DFT results

| crystal | symmetry | system | method | result |
|---|---|---|---|---|
| tetragonal Hf2PdPt3 | P4mm | - | r2SCAN meta-GGA | energy above hull 70 meV/atom; cohesive energy 6.70 eV/atom; states at Fermi level 0.55 per eV per atom; unenhanced Sommerfeld coefficient 7.80 mJ/(mol K²); density 16.98 g/cm³; formation energy with spin-orbit coupling -1.029 eV/atom |
| Gd2O2Se | P-3m1 | - | r2SCAN meta-GGA | vibrational entropy (50 K) 11.5 J/(mol K); vibrational entropy (100 K) 42.0 J/(mol K); vibrational entropy (200 K) 96.5 J/(mol K); vibrational entropy (298 K) 138.0 J/(mol K); vibrational entropy (600 K) 219.0 J/(mol K); vibrational entropy (1000 K) 281.0 J/(mol K) |
| trigonal BaCa2P2 | P-3m1 | - | DFT (PBEsol) | lowest optical phonon at the zone centre (negative if imaginary) 84.89 cm⁻¹; mean linear thermal expansion coefficient at 300 K 12.02 10⁻⁶/K; mean Grüneisen parameter at 300 K 1.159; heat capacity at constant pressure at 300 K 118.90 J/(mol K); entropy at 298.15 K 171.40 J/(mol K) |
| rhombohedral MnCo2Ga4 | R-3m | - | r²SCAN, harmonic, at constant volume | harmonic heat capacity at 298 K by r2SCAN 162.4 J/(mol K) |
| (111)-oriented cubic CrIr3 surface | Pm-3m | film thickness 4.4 Å | PBEsol+DMFT | electronic heat capacity coefficient γ 13.156 mJ/(mol K²) |
| tetragonal IrCoGe4 | P4/mmm | - | PBEsol+DMFT | electronic heat capacity coefficient γ 6.018 mJ/(mol K²) |
| Sc2Ir2B | C2/m | - | PET-MAD, harmonic, on a structure that the potential relaxed and DFT didn't | ratio of the lowest phonon gap's upper edge to its lower (1 if there is no gap) by a learned potential 1.05; zero-point energy by a learned potential 46.4 meV per atom; vibrational entropy at 298 K by a learned potential 140.0 J/(mol K) |
| CaMg2Au2In2 | R-3m | - | r2SCAN meta-GGA | energy above hull 73 meV/atom; cohesive energy 2.98 eV/atom; states at Fermi level 0.36 per eV per atom; unenhanced Sommerfeld coefficient 5.88 mJ/(mol K²); density 7.44 g/cm³; formation energy with spin-orbit coupling -0.551 eV/atom |